Calculated properties

According to GGA-PBEsol, AgBa2LiAs2 (P-6m2) has a conventional cell volume (6 atoms) of 158.8 Å³. According to DFT-LDA, fluorite CeO2 has a conventional cell volume of 154.5 Å³ and a number of atoms in the cell of 12. According to rVV10, ordered InSe1.25S0.75 (Cm) has a volume of the unit cell of 617.6 Å³ and a number of atoms in the cell of 24. According to r2SCAN+rVV10, CuLi4Cl5 (C2/c) has a unit cell volume (Z = 4) of 660.0 Å³. At the rev-vdW-DF2 level, B2NSb (P-6m2) shows a unit cell volume (Z = 1) of 72.03 Å³ and a volume per atom of 18.01 Å³. At the GGA-PBEsol level, WZnO4 (I4_1/a) shows a cell volume (24 atoms) of 260.5 Å³ and a volume per atom of 10.85 Å³. According to r2SCAN+U, Cu5Mn7O16 (C2/m) has a cell volume V of 585.8 Å³ and a number of atoms in the cell of 56. According to r2SCAN+rVV10, trigonal IrTe2 has a unit cell volume of 73.23 Å³, a number of formula units Z of 1 and a volume per atom of 24.41 Å³. According to r²SCAN, MgLi2SiO4 (Pmn2_1) has a cell volume V of 161.4 Å³ and a number of formula units Z of 2. According to GGA-PBEsol, Ga2InSb3As6 (P3m1) has a cell volume (12 atoms) of 339.4 Å³. According to GGA-PBEsol, RuV2MnO6 (R3) has a conventional cell volume (hexagonal axes, Z = 3) of 295.4 Å³. At the r²SCAN level, Ba2O8I3Br (C2) shows a cell volume of 587.6 Å³ and a number of formula units Z of 2. At the DFT-LDA level, AlHfB4 (Pmmm) shows a volume of the unit cell (Z = 1) of 53.13 Å³. At the PET-OMat-S (machine-learned potential) level, V5S8 (C2/m) shows a cell volume V of 429.0 Å³, a number of formula units Z of 2 and a volume per atom of 16.50 Å³. According to r2SCAN+rVV10, BaTiS3 (Cmc21) has a cell volume of 457.4 Å³ and a number of atoms in the cell of 20. According to GGA-PBEsol, TlLa2NaSe4 (P2/m) has a volume of the conventional unit cell (8 atoms) of 237.1 Å³. According to HSE, β-SrCN2 (R-3m) has a unit cell volume (hexagonal axes) of 206.9 Å³ and a number of formula units Z of 3. At the GGA-PBEsol level, Ni2CoW2Si4 (Imm2) shows a cell volume of 249.0 Å³ and a number of atoms in the cell of 18. According to r²SCAN, Sn2Sr3O3Te3 (R3m) has a unit cell volume (hexagonal axes) of 863.6 Å³ and a number of atoms in the cell of 33. At the r²SCAN level, ordered Sc0.4Ga0.2Al0.4N (I-4m2) shows a volume of the conventional unit cell of 243.4 Å³ and a number of atoms in the cell of 20. At the r2SCAN+rVV10 level, Bi2MnTe4 (C2/m) shows a unit cell volume (Z = 4) of 901.6 Å³ and a volume per atom of 32.20 Å³. According to BLYP, Ti2CN (R3m) has a unit cell volume (hexagonal axes) of 156.1 Å³ and a number of atoms in the cell of 12. According to r²SCAN, Ba3GeTe (Pnma) has a unit-cell volume of 850.4 Å³ and a number of formula units Z of 4. At the r²SCAN level, In5ScO4 (P-3m1) shows a volume of the conventional unit cell of 178.2 Å³ and a number of atoms in the cell of 10.